Computed values

- Si2GeC in Cm, -1% [010] uniaxial strain: MACE-MPA-0 (machine-learned potential) (remark: doubtful: it relaxed to a cell whose proportions differ from the given one's by over 8%) volume per atom 15 Å³/atom
- PtB8O6 in P-3: DFT-r2SCAN volume per atom 12 Å³/atom
- 2H-MoSe2: r2SCAN+rVV10 volume per atom 21 Å³/atom
- Ti3PdPt2Ge3 in P3m1: r2SCAN+rVV10 volume per atom 17 Å³/atom